First-principles data

We ran r2SCAN on Y2RuGa (P4/mmm) (remark: metallic, and in good metals electrons carry most of the heat) and found that its bulk over shear modulus is 2.00, its longitudinal sound speed is 4.67 km/s, its transverse sound speed is 2.56 km/s, its mean sound speed is 2.85 km/s, its Debye temperature is 307 K and its minimum lattice thermal conductivity is 0.71 W/(m K).

We ran HSE06 on HoBiS3 (R3c) (remark: 4f levels left out) and found that its calculated band gap is 2.47 eV.

We ran PBEsol on Ca3NbFe2S9 (P-3m1) (on the lattice of Sr3NbFe2S9) and found that its density of states within about 0.4 eV of the Fermi level is 0.516 states/eV per atom, its spin polarisation near the Fermi level is -29.09 % and its largest spin moment on one atom is 2.503 μB.

When the (112̄0) face of BaSc₂S₃ (P3̄m1) (film 9.5 angstroms in thickness) is calculated with r²SCAN+SOC, the work function is 2.07 eV.

We ran r2SCAN on Y₃Mg₃Cu₂Zn (P6̄2m) and found that its nearest neighbours (Mg–Zn) is 2.73 Å, its nearest neighbours (Mg–Cu) is 2.88 Å and its nearest neighbours (Y–Cu) is 3.02 Å.

When Sc6Ge2SbTe3 (C2/m) is calculated with r2SCAN, the bulk modulus is 70 GPa.

When V₂MnGa (Immm) is calculated with r2SCAN, the mean Bader charge (V) is 0.48 e, the mean Bader charge (Mn) is -0.25 e and the mean Bader charge (Ga) is -0.72 e.

We ran LDA on Cs4RbKAs2 (P-6m2) (on the lattice of Cs4RbKSb2) and found that its density of states within about 0.2 eV of the Fermi level is 0.460 states/eV per atom.

We ran r2SCAN on amorphous Al₀.₆₁Si₀.₃₉O₁.₇ (remark: a learned potential made the glass) and found that its static dielectric constant is 6.291.

When HfPt₄Cu₃ (I4/mmm) is calculated with r2SCAN, the nearest neighbours (Pt–Cu) is 2.63 Å and the nearest neighbours (Hf–Pt) is 2.74 Å.

When FrLiPo (P4/nmm) (300 K) is calculated with r²SCAN+rVV10, the frequency below which heat is carried in 100 nm grains (50%) is 27 cm-1 and the frequency below which heat is carried in 100 nm grains (90%) is 57 cm-1.

We ran r2SCAN on Y₄ZrN₅ (I4/m) and found that its vibrational free energy (50 K) is 57 meV/atom, its vibrational free energy (100 K) is 56 meV/atom, its vibrational free energy (200 K) is 47 meV/atom, its vibrational free energy (298 K) is 30 meV/atom, its vibrational free energy (600 K) is -60 meV/atom and its vibrational free energy (1000 K) is -237 meV/atom.

When Gd₃MgAlS₇ (P6₃) (300 K) is calculated with r2SCAN, the lattice thermal conductivity is 1.9 W/(m K), the isotopically pure lattice thermal conductivity is 2.0 W/(m K), the lattice thermal conductivity in 100 nm grains is 1.3 W/(m K), the lattice thermal diffusivity is 1.1 mm²/s, the isochoric heat capacity is 1.75 MJ/(m³ K) and the heat capacity weighted anharmonic linewidth percent of frequency is 2.0.

When Y₅Zr₃Ni₁₆As₁₂ (P6̄2m) is calculated with PBEsol, the plasma energy (a) is 0.85 eV and the plasma energy (c) is 2.4 eV.

We ran HSE06 + SOC on holes in InSiSe3 (P-31m) and found that its Seebeck coefficient at 300 K (doping 1e+18 per cm³) is 619 μV/K, its Seebeck coefficient at 300 K (doping 1e+19 per cm³) is 421 μV/K, its Seebeck coefficient at 300 K (doping 1e+20 per cm³) is 226 μV/K and its Seebeck coefficient at 300 K (doping 1e+21 per cm³) is 71 μV/K.

When Pr₃Tl (Pm3̄m) is calculated with r2SCAN, the formation energy is -0.29 eV per atom.

We ran r²SCAN+rVV10 on RbVSe₂ (Fddd) and found that its mean on site force constant (Rb) is 22 N/m, its mean on site force constant (V) is 215 N/m and its mean on site force constant (Se) is 111 N/m.

When Li₃Lu(BO₃)₂ (P2₁/c) is calculated with r2SCAN, the electrons per atom (filled shells, O 2p) is 5.0 and the band centre from the valence band top (filled shells, O 2p) is -2.63 eV.

When SnBi (Imm2) is calculated with r²SCAN+rVV10, the resistivity times mean free path along worst axis is 9.35 ×10⁻¹⁶ Ω m².

When amorphous Zr60W40 oxide is calculated with r²SCAN+rVV10 (remark: a learned potential made the glass), the density is 5.88 g/cm³.

When MgNi₄Bi (F4̄3m) is calculated with r2SCAN, the mean Bader basin volume (Mg) is 5.6 Å³, the mean Bader basin volume (Ni) is 13.8 Å³ and the mean Bader basin volume (Bi) is 21.9 Å³.

When Bi₂Cu(SeO₃)₄ (P2₁/c) is calculated with r²SCAN shifted to the HSE06 gap, the onset of direct absorption at 1 per μm is 4.14 eV, the calculated onset above band gap is 0.32 eV, the onset of direct absorption at 10 per μm is 5.89 eV, the direct absorption at 589 nm is 0.00 per μm and the efficiency of an ideal solar cell 0.5 μm thick by direct absorption is 0.0 %.

We ran r2SCAN on Ba₂Mg₃GaSn₄ (P4̄m2) and found that its resistivity times mean free path along worst axis is 801 ×10⁻¹⁶ Ω m².

We ran r²SCAN+rVV10 on NiSbSe₄ (P2/m) and found that its mean Bader basin volume (Ni) is 10.8 Å³, its mean Bader basin volume (Sb) is 18.1 Å³ and its mean Bader basin volume (Se) is 27.1 Å³.